Computed values

IrPdGe (P-62m) was studied in SevenNet-l3i5 (machine-learned potential), where its unit cell volume equals 138.9 Å³ and its number of formula units Z equals 3.

Within WC, Au is found to have a unit cell volume (4 atoms) of 68.58 Å³.